DFT results

1. Cu3Sb(s): DFT-r2SCAN volumetric change from elements to compound -11.3 %, enthalpy of formation 38.76 kJ/mol, energy relative to competing phases 38.8 kJ/mol, Young's modulus 71.9 GPa, bulk modulus 98 GPa, shear modulus 26 GPa
2. Cu5Zn8 with 5 of 10 Cu atoms replaced by Ni and 5 of 16 Zn atoms by In: DFT-r2SCAN volumetric change from elements to compound -8.84 %, enthalpy of formation -0.137 eV/atom, energy relative to competing phases 0.035 eV/atom
3. Au3Zn with 10 of 24 Au atoms replaced by Ag and 1 of 8 Zn atoms by Bi: DFT-r2SCAN (remark: it fails the test of stability) volumetric change from elements to compound -0.39 %, enthalpy of formation -0.0942 eV/atom, energy relative to competing phases 0.0199 eV/atom
4. Au3In with 2/18 of the Au sublattice occupied by Pt: DFT-r2SCAN volumetric change from elements to compound -7.25 %, enthalpy of formation -0.168 eV/atom, energy relative to competing phases 0.032 eV/atom
5. Cu10Sn3 with 4 of 20 Cu atoms replaced by Co and 2 of 6 Sn atoms by Bi: DFT-r2SCAN (remark: it fails the test of stability) volumetric change from elements to compound -10.11 %, enthalpy of formation 0.1363 eV/atom, energy relative to competing phases 0.1523 eV/atom
6. Cu5Sn4 with 3 of 15 Cu atoms replaced by Co and 5 of 12 Sn atoms by Bi: DFT-r2SCAN (remark: it fails the test of stability) volumetric change from elements to compound -10.4 %, enthalpy of formation 0.0687 eV/atom, energy relative to competing phases 0.095 eV/atom
7. AuSn: DFT-r2SCAN volumetric change from elements to compound 2.07 %, enthalpy of formation -37.2 kJ/mol, energy relative to competing phases -12.4 kJ/mol, Young's modulus 65.2 GPa, bulk modulus 85 GPa, shear modulus 24 GPa
8. CoSn3 with 3 of 8 Co atoms replaced by Fe and 7 of 24 Sn atoms by Al: DFT-r2SCAN (remark: it fails the test of stability) volumetric change from elements to compound -4.23 %, enthalpy of formation -0.0410 eV/atom, energy relative to competing phases 0.16 eV/atom